Simulation summary

crystal, space group, functional, E_hull [meV/atom], cohesive energy Ec [eV per atom], crystal density [g/cm^3], heat of formation with spin-orbit effects included [eV per atom]
Sn2Se3S, R-3m, r2SCAN+rVV10, 10, 3.47, 5.40, -0.448